According to DD-RSH-CAM, Zn-site Al in ordered Cd₀.₂Zn₀.₈Se (#119) (atomic position 4e: 0, 0, 0.39) has a transition level ε(0/+) measured from the VBM of 2.68 eV and a transition level ε(0/+) measured down from the CBM of 0.02 eV.
At the HSE06 level, a native S interstitial in defect chalcopyrite zinc thiogallate shows a transition level ε(0/2+) measured from the VBM of 0.86 eV, a transition level ε(0/2+) measured down from the CBM of 2.69 eV, a transition level ε(2-/0) measured from the VBM of 3.35 eV and a transition level ε(2-/0) measured down from the CBM of 0.20 eV.
At the HSE06 level, a native In interstitial in wurtzite indium antimonide (#186) (remark: further charges may be stable) shows a transition level ε(0/+) measured from the VBM of 0.37 eV and a transition level ε(0/+) measured down from the CBM of 0.00 eV.
According to HSE06, Zn on Cu's site in Cu4CdZnSn2S8 (P-42m) has a transition level ε(0/+) measured from the VBM of 1.12 eV and a transition level ε(0/+) measured down from the CBM of 0.01 eV.
According to HSE06, Mg vacancy in MgB7 (Imma) (site 4e at 0 0.25 0.63) has a transition level ε(-/0) measured from the VBM of 0.67 eV, a transition level ε(-/0) measured down from the CBM of 1.49 eV, a transition level ε(2-/-) measured from the VBM of 0.92 eV and a transition level ε(2-/-) measured down from the CBM of 1.23 eV.
According to HSE06, Al on Zr's site in Sr4Zr3TiO12 (P-1) (site 1b at 0 0 0.5) has a transition level ε(-/+) measured from the VBM of 0.94 eV and a transition level ε(-/+) measured down from the CBM of 3.30 eV.
According to HSE06, Al on Ge's site in CdGeN2 (I-42d) (remark: further charges may be stable) has a transition level ε(-/0) measured from the VBM of 0.41 eV and a transition level ε(-/0) measured down from the CBM of 1.61 eV.
According to HSE06, O-site F in SrZn₂O₃ (#71) (multiplicity 2, Wyckoff letter c, fractional position 0.5, 0.5, 0) has a transition level ε(0/+) measured from the VBM of 2.97 eV and a transition level ε(0/+) measured down from the CBM of 0.01 eV.
At the PBE0 level, O-site C neighboring O-site S in monoclinic gallium oxide (remark: at or just beyond a band edge in HSE06) shows a transition level ε(2-/0) measured from the VBM of 4.81 eV and a transition level ε(2-/0) measured down from the CBM of 0.09 eV.
According to r2SCAN with HSE06 band edges, O vacancy in ScVO2(SeO3)2 (P21/c) (site 4e at 0.5 0.57 0.97) has a transition level ε(+/2+) measured from the VBM of 1.52 eV, a transition level ε(+/2+) measured down from the CBM of 2.44 eV, a transition level ε(0/+) measured from the VBM of 2.33 eV, a transition level ε(0/+) measured down from the CBM of 1.63 eV, a transition level ε(-/0) measured from the VBM of 2.66 eV and a transition level ε(-/0) measured down from the CBM of 1.30 eV.
According to r2SCAN with HSE06 band edges, O-site Si in bixbyite scandium oxide (remark: further charges may be stable) has a transition level ε(3+/4+) measured from the VBM of 3.53 eV, a transition level ε(3+/4+) measured down from the CBM of 2.16 eV, a transition level ε(0/3+) measured from the VBM of 3.66 eV, a transition level ε(0/3+) measured down from the CBM of 2.03 eV, a transition level ε(-/0) measured from the VBM of 4.65 eV and a transition level ε(-/0) measured down from the CBM of 1.05 eV.
According to r2SCAN with HSE06 band edges, an O vacancy in Aurivillius-phase strontium bismuth tantalate (#36) (position 4a, x/a = 0, y/b = 0.21, z/c = 0.48) (remark: further charges may be stable) has a transition level ε(+/2+) measured from the VBM of 3.75 eV, a transition level ε(+/2+) measured down from the CBM of 0.00 eV, a transition level ε(0/+) measured from the VBM of 3.75 eV and a transition level ε(0/+) measured down from the CBM of 0.00 eV.